Simulation summary

| Formula | Space group | Method | Cell volume V (hexagonal axes, Z = 3) [Å³] |
|---|---|---|---|
| rhombohedral TiW2Si2C5 | R3m, rhombohedral | MS2 | 353.6 |